formula, symmetry, case, experiment, method, remark, total magnetic moment per atom [μB/atom]
cubic Laves phase uranium dialuminide, -, -, -, r²SCAN, -, 0.00
MgNi3, R-3m, -, -, r²SCAN, -, 0.32
CsGdOs4Si2As2, P4/mmm, -, -, r²SCAN, the magnetic order is undecided, 0.00
Tl3Cr2SbSe6, C2/m, -, -, r2SCAN+rVV10, -, 0.50
vanadium dioxide, Cmcm, "(110) face, 9.3 Å thick film", -, HSE06, -, 0.33
MgNi3B2, P6/mmm, -, -, r²SCAN, -, 0.00
AgMnZrS4, Imma, -, -, r²SCAN, -, 0.00
LuInO3, Ibca, -, -, HSE06, -, 0.00
La5Ru3Ga2, I213, -, -, r²SCAN, -, 0.00
CrCu3, Pm-3m, -, -, rVV10, not the ground state, 1.03
Hf2VS5Te, P3m1, -, -, r2SCAN+rVV10, -, 0.13
MnFe, Cm, -, -, r²SCAN, -, 0.00
hexagonal iron germanide, P6/mmm, -, "FeGe (B20, P213): saturation moment per atom = 0.5 μB (bulk, field-saturated helimagnet)", r2SCAN+rVV10, in its own antiferromagnetic order, 0.00
Y2ZrInO, P4/mmm, -, -, r²SCAN, -, 0.00
Bi2SnS4, R-3m, -, -, r²SCAN, -, 0.00
Co4Si, I4/m, -, -, BEEF-vdW, -, 0.96
Ti5B2Sb, I4/mcm, -, -, r²SCAN, -, 0.30
NiAs-type scandium monotelluride, -, -, -, PBEsol, -, 0.00
CsTl2NpCl8, P-1, -, -, r2SCAN+rVV10, -, 0.00
Co2Pt4AuCu, P4mm, -, -, HSE06, -, 0.69
ScTaRu2, Fm-3m, -, -, PBEsol, -, 0.00
La12Fe6Ga, Im-3, -, -, r²SCAN, -, 0.00
SrFeOSe, Cmc21, -, -, r²SCAN, -, 0.00
FeSc2VO6, P1, -, -, r2SCAN+U, -, 0.00